Computed values

Compound & Space group & Functional & Result & expt. \\
\hline
zircon-type ZrSiO$_4$ & - & first-order quasi-harmonic phonons in HSE06 (with r2SCAN's k-mesh correction) & HSE06-calculated bulk modulus in the Reuss approximation at T = 300 K 216.5 GPa; mean linear thermal expansion coefficient from 300 to 1000 K calculated with HSE06 4.0 10⁻⁶/K; average linear thermal expansion coefficient at 300 K (HSE06) 2.9 10⁻⁶/K; average Grüneisen parameter at 300 K (HSE06) 0.76; heat capacity at constant pressure at 300 K by HSE06 99.6 J/(mol K); thermal pressure coefficient γ$_V$ at 300 K calculated with HSE06 1.90 MPa/K & bulk modulus = 225 GPa (zircon), linear thermal expansion coefficient = 4.2 10⁻⁶/K (zircon, 273 to 1273 K, mean over range), Grüneisen parameter = 0.99 (zircon, from thermal expansion, bulk modulus and specific heat, from elastic constants), heat capacity = 101 J/(mol K) (zircon, 294 to 324 K, mean over range) \\
Al$_2$AsP & #115 & first-order quasi-harmonic phonons in HSE06 (with r2SCAN's k-mesh correction) & HSE06-calculated bulk modulus in the Reuss approximation at T = 300 K 81.4 GPa; average linear thermal expansion coefficient at 300 K (HSE06) 3.7 10⁻⁶/K; average Grüneisen parameter at 300 K (HSE06) 0.55; heat capacity at constant pressure at 300 K by HSE06 85.2 J/(mol K); thermal pressure coefficient γ$_V$ at 300 K calculated with HSE06 0.90 MPa/K; V(300 K) from first-order QHA with HSE06 21.81 Å³/atom & - \\
Zn$_3$BeSi$_2$O$_8$ & #5 & first-order quasi-harmonic phonons in HSE06 (with r2SCAN's k-mesh correction) & HSE06-calculated bulk modulus in the Reuss approximation at T = 300 K 151.9 GPa; mean linear thermal expansion coefficient from 300 to 1000 K calculated with HSE06 5.4 10⁻⁶/K; average linear thermal expansion coefficient at 300 K (HSE06) 3.7 10⁻⁶/K; average Grüneisen parameter at 300 K (HSE06) 0.64; heat capacity at constant pressure at 300 K by HSE06 237 J/(mol K); thermal pressure coefficient γ$_V$ at 300 K calculated with HSE06 1.68 MPa/K & - \\
calcium-ferrite-type CaGa$_2$O$_4$ & #62 & first-order quasi-harmonic phonons in HSE06 (with r2SCAN's k-mesh correction) & HSE06-calculated bulk modulus in the Reuss approximation at T = 300 K 178.4 GPa; mean linear thermal expansion coefficient from 300 to 1000 K calculated with HSE06 11.32 10⁻⁶/K; average linear thermal expansion coefficient at 300 K (HSE06) 9.7 10⁻⁶/K; average Grüneisen parameter at 300 K (HSE06) 1.71; heat capacity at constant pressure at 300 K by HSE06 137.2 J/(mol K); thermal pressure coefficient γ$_V$ at 300 K calculated with HSE06 5.31 MPa/K & - \\